| Crystal | Symmetry | Method | Result |
|---|---|---|---|
| AgCsPo | P4/nmm, no. 129 | PBEsol | volume of the unit cell 218.3 Å³; number of atoms in the cell 6; volume per atom 36.39 Å³ |
| TmLaO2Te | I4mm, no. 107 | r2SCAN | unit cell volume (Z = 2) 202.6 Å³ |
| Al2Fe5 | R-3m, no. 166 | r2SCAN | cell volume V (hexagonal axes, 21 atoms) 256.2 Å³ |
| AlGa2N3 | Imm2, no. 44 | PET-OMat-S (machine-learned potential) | volume of the unit cell (12 atoms) 136.5 Å³ |
| InCaCl6 | Fm-3m, no. 225 | r2SCAN | volume of the unit cell 1137 Å³; number of formula units Z 4 |
| BaLa2In2S7 | Pbam | optB86b-vdW | unit cell volume (24 atoms) 582.5 Å³ |
| RuFeYP2 | I-4m2, no. 119 | r2SCAN | conventional cell volume 147.0 Å³; number of formula units Z 2 |
| SnPtTl2S4 | I4/mcm, no. 140 | r²SCAN+rVV10 | volume of the unit cell 785.6 Å³; number of formula units Z 4 |